According to DFT-r2SCAN, chalcopyrite SnBeAs2 has a unit cell volume of 355.8 Å³ and a number of atoms in the cell of 16.
At the PET-OMat-S (machine-learned potential) level, Ag2MgLi [No. 123] shows a cell volume V (Z = 1) of 69.96 Å³ and a volume per atom of 17.49 Å³.
According to DFT-r2SCAN, Sc4AsS2 [Cmcm] has a conventional cell volume (Z = 4) of 537.3 Å³.
At the DFT (LDA) level, α-SnSe [No. 62] shows a unit cell volume of 204.4 Å³ and a number of formula units Z of 4.
At the DFT-r2SCAN level, Pt3CaP2F2 [No. 12] shows a cell volume V of 1497 Å³ and a number of formula units Z of 12.
According to r²SCAN0, trirutile Ta2CoO6 has a cell volume (18 atoms) of 203.4 Å³.
According to PET-OMat-S (machine-learned potential), Ge3C [P3m1] has a unit cell volume of 70.33 Å³, a number of atoms in the cell of 4 and a volume per atom of 17.58 Å³.
At the DFT-r2SCAN level, Ge2SiC [No. 8] shows a cell volume of 257.0 Å³ and a number of atoms in the cell of 16.
According to r²SCAN+U, FeP3O9 [No. 2] has a unit cell volume of 316.4 Å³ and a number of formula units Z of 2.
At the PET-OMat-S (machine-learned potential) level, Ta2Se3 [P21/m] shows a cell volume of 205.0 Å³ and a number of atoms in the cell of 10.
According to r²SCAN+rVV10, BiCu3SnS4 [P1] has a unit-cell volume of 1500 Å³, a number of formula units Z of 8 and a volume per atom of 20.83 Å³.
According to DFT-r2SCAN, SrPu2H8 [C2/m] has a cell volume V of 240.7 Å³ and a number of formula units Z of 2.
According to DFT-r2SCAN, K4F3Br [No. 47] has a unit-cell volume (Z = 1) of 189.2 Å³.
At the PET-MAD-S 1.6 (machine-learned potential) level, Si2GeO6 [No. 5] shows a volume of the conventional unit cell of 233.9 Å³, a number of formula units Z of 2 and a volume per atom of 12.99 Å³.
According to PET-OMat-S+D3(BJ) (machine-learned potential), ilmenite-type SnZnO3 has a unit cell volume (hexagonal axes) of 350.1 Å³, a number of atoms in the cell of 30 and a volume per atom of 11.67 Å³.
At the HISS level, Rh2RuTa [No. 123] shows a unit cell volume (4 atoms) of 56.53 Å³ and a volume per atom of 14.13 Å³.
At the DFT-PBEsol level, HfZrSnSiS8 [Pmmm] shows a unit cell volume (12 atoms) of 255.1 Å³.
At the r²SCAN+U level, In2NiBiO6 [No. 146] shows a cell volume V (hexagonal axes, Z = 3) of 381.3 Å³ and a volume per atom of 12.71 Å³.
According to DFT-r2SCAN, FeCo6Si3 [P21/m] has a cell volume (Z = 2) of 213.8 Å³.
At the WC level, Bi3AuO6 [No. 10] shows a cell volume of 154.0 Å³ and a number of atoms in the cell of 10.
According to DFT-r2SCAN, Cu3K2P4O12F4 [No. 14] has a volume of the unit cell (50 atoms) of 639.5 Å³.
According to DFT-r2SCAN, Cr2V3Se6 [P-31m] has a unit cell volume of 208.2 Å³, a number of atoms in the cell of 11 and a volume per atom of 18.93 Å³.
At the rev-vdW-DF2 level, B33 NiZr [No. 63] shows a unit cell volume (8 atoms) of 131.9 Å³.
At the DFT-r2SCAN level, GeGa2O4 [No. 40] shows a conventional cell volume (Z = 4) of 411.4 Å³.